r2SCAN meta-GGA predicts that Ni₂LaSrGe₄ [Amm2, No. 38] has an elastic constant C44 of 57.5 GPa, an elastic constant C55 of 65.0 GPa and an elastic constant C66 of 45.8 GPa.
r²SCAN with HSE06 band edges predicts that substitutional F on the S site in SnSrS₃ [Pnma, No. 62] (site 4c at 0.2 0.25 0.79, in the growth that favours it most) has a defect formation energy of the +1 charge state for EF at the valence band edge of 0.14 eV and a defect formation energy of the -1 charge state for EF at the valence band edge of 2.93 eV.
r²SCAN + spin-orbit coupling predicts that CrGaMg₂N₄ [Pmn2₁, No. 31] has a magnetic polarization J (spin only) of 0.12 T.
r2SCAN meta-GGA gives ZnNi5Se8 [F-43m] a modulus of rigidity of 29.9 GPa, an E-modulus of 80.1 GPa, a Poisson ratio (ν) of 0.34, a calculated density of 6.34 g cm⁻³, a bulk modulus B of 82.3 GPa and an elastic anisotropy (universal index) of 0.21.
r2SCAN meta-GGA gives ScY₂CSb [P4/mmm, No. 123] a DOS(EF) of 0.65 per eV per atom.
r²SCAN+rVV10 gives ScBaTe₃ [C2/m, No. 12] an electron effective mass in a direction tilted 4 degrees from the c axis of 0.25 m_e, an effective electron mass in the b direction of 4.1 m_e and a CB effective mass me* at 4° from the a* direction of 6.4 m_e.
SevenNet-l3i5 (machine-learned potential) predicts that Al₅RhCa [P4/mmm, No. 123] has a lowest zone-center optical phonon frequency (negative if imaginary) of 99.69 cm⁻¹.
r²SCAN+rVV10 predicts that C₆H₆CuN₅ (001) [Pmmn, No. 59] (outermost layer N, subsurface 2 C, 2 N (out of N₂H₂), 2 H (out of N₂H₂), Cu, C₂H₄ and 2 N, from the bulk band edges) has a CBM depth below vacuum of 2.4 eV.
r²SCAN+rVV10 with HSE06 band edges gives a Pt(001)/CaO(001) stack an n-type Schottky barrier height of 3.33 eV.
r2SCAN meta-GGA gives Sr2MgIrO6 [I4/m] a root mean square atomic displacement (O, ∥ c, 298 K) of 0.102 angstrom and a 298 K rms displacement ⟨u_⊥c²⟩^(1/2) of oxygen atoms of 0.096 angstrom.
r2SCAN meta-GGA predicts that CoFe₃ [Cmcm, No. 63] has a principal EFG component Vzz at the Co site of -0.43 ×10²¹ V/m², a Co-site field-gradient asymmetry parameter of 0.20, an unsigned quadrupole coupling constant (QCC) of Co of 4.40 MHz and a maximum cobalt nuclear quadrupole resonance (NQR) frequency of 0.938 MHz.
r2SCAN meta-GGA gives the (107) surface of TaW2B [Pmmn] a surface formation energy of 3.6 J/m^2.
r2SCAN meta-GGA gives CaAlAsO [P63mc] (at 300 K) a third-order force as a percentage of the second-order force for classical thermal displacements of 18, a percentage of the inverse lifetime of heat-carrying phonons due to four-phonon collisions of 8 and a percentage of lattice thermal conductivity from wave-like tunnelling of 1.
r2SCAN meta-GGA predicts that MnCu₂SbS₄ [I4̄2m, No. 121] has a bulk elastic modulus of 66 GPa.
r2SCAN meta-GGA gives Ag₃Sr₂Ge [Pmm2, No. 25] a 4d-projected local density of states at the Fermi level per eV per strontium atom of 0.40, a 4d-projected local density of states at the Fermi level per eV per silver atom of 0.030, a 4s-projected local density of states at the Fermi level per eV per germanium atom of 0.030 and a 4p-projected local density of states at the Fermi level per eV per germanium atom of 0.60.
DFT-LDA predicts that a neutral Zn vacancy (site 3 of 3) in Cd5Zn3S8 [P3m1] (48-atom cell) has a calculated maximum bandgap in the neighbourhood of the Fermi energy of 0.855 eV and a calculated energy gap between occupied and unoccupied states of 0.000 eV.
r²SCAN shifted to the HSE06 gap gives Zn₂Ba₂ClF₇ [P2₁/m, No. 11] a refractive index n at 589 nm for polarisation normal to (100) of 1.59, a nb(589 nm) of 1.60 and a c-axis refractive index at 589 nm of 1.63.
a photodiode's simulation (drift-diffusion, with HSE06's gap and AMSET on r²SCAN's bands) gives Na₄SiO₄ [P1̄, No. 2] a photodiode quantum efficiency (QE) at 248 nm of 0.00 %.
r²SCAN+rVV10 predicts that CsPO₂S [P1̄, No. 2] (at 300 K) has a frequency below which phonons contribute 50% of κL in 100 nm grains of 22 cm⁻¹.
r²SCAN+rVV10 predicts that C₁₄H₁₃Cl₂NO₃ [P1̄, No. 2] has an average atomic basin volume of carbon from Bader analysis of 9.2 Å3, an average atomic basin volume of hydrogen from Bader analysis of 6.2 Å3, an average atomic basin volume of oxygen from Bader analysis of 15.0 Å3, an average atomic basin volume of nitrogen from Bader analysis of 13.4 Å3 and an average atomic basin volume of chlorine from Bader analysis of 31.4 Å3.
r2SCAN meta-GGA predicts that FeMnNbTa [F4̄3m, No. 216] has a density of states at the Fermi energy including spin-orbit interaction of 0.57 per eV per atom and an E_coh (SOC) of 5.43 eV/atom.
r²SCAN+rVV10 predicts that Zn₄CdTe₄Se [Imm2, No. 44] has a ratio of bulk modulus to shear modulus of 2.30, a longitudinal wave velocity of 3.82 km s⁻¹, a shear sound velocity of 2.00 km s⁻¹, a Debye velocity of 2.24 km s⁻¹, a Debye temperature of 219 K and a glass limit of κ_lat of 0.47 W/m-K.
r²SCAN+rVV10 with HSE06 band edges predicts that P63/mmc Be(0001) on Pna21 BiInO3(110) (remark: this method failed a lab check: a barrier's change between two metals on one substrate) has an n-type Schottky barrier height of 1.73 eV and a p-type Schottky barrier height of 2.11 eV.
r2SCAN meta-GGA predicts that SnIn₂Pd₃Y₃ [Amm2, No. 38] has an elastic constant C11 of 112 GPa, an elastic constant C12 of 83.8 GPa, an elastic constant C13 of 85.4 GPa, an elastic constant C22 of 155 GPa, an elastic constant C23 of 66.0 GPa and an elastic constant C33 of 150 GPa.
r2SCAN meta-GGA predicts that Au₃AgCu₂ [P4/mmm, No. 123] has a principal EFG component Vzz at the Cu site of -0.82 ×10²¹ V/m², a Cu-site field-gradient asymmetry parameter of 0.00, an unsigned quadrupole coupling constant (QCC) of Cu of 4.34 MHz, a maximum copper nuclear quadrupole resonance (NQR) frequency of 2.17 MHz, a principal EFG component Vzz at the Ag site of -2.18 ×10²¹ V/m² and an Ag-site field-gradient asymmetry parameter of 0.00.
r²SCAN shifted to the HSE06 gap predicts that CuRaO₂ [Cmcm, No. 63] has a calculated energy difference ΔE (absorption onset minus band gap) of 0.34 eV, a lowest photon energy with direct absorption coefficient α_dir ≥ 10 μm⁻¹ of 3.16 eV, an α_dir(589 nm) of 0.00 per μm and a photovoltaic efficiency limit of a 0.5 μm film from direct optical transitions of 2.8 %.
HSE06 hybrid DFT gives Ce₂NCl₂F [Ibam, No. 72] a calculated E_gap of 3.1 eV.
DFT (PBEsol) predicts that TiCr₂Te₄ [C2/m, No. 12] has a current-weighted electron mean free path at 300 K of 2.8 nm and a transport spin polarization P (majority minus minority) of 30 %.
r2SCAN meta-GGA predicts that SnZr₄C₂ [Cmcm, No. 63] has a 4d-projected local density of states at the Fermi level per eV per zirconium atom of 0.57, a 5s-projected local density of states at the Fermi level per eV per tin atom of 0.009, a 5p-projected local density of states at the Fermi level per eV per tin atom of 0.15 and a 2p-projected local density of states at the Fermi level per eV per carbon atom of 0.081.
r²SCAN+rVV10 predicts that IrTl₂KBr₈ [P2/m, No. 10] has a density of states at the Fermi energy including spin-orbit interaction of 0.45 per eV per atom.
AM05 gives ZnAgAu₂ [P4/mmm, No. 123] (at 6 GPa) a DOS within ~0.2 eV of EF of 0.266 states/eV per atom and a mean Fermi speed of 10.58 10⁵ m/s.
r2SCAN meta-GGA predicts that Ba2ZnGa3 [Cm] has a CIELAB lightness L* of 79, an a* of 1, a CIE 1976 b* coordinate of -3 and a C*ab of 3.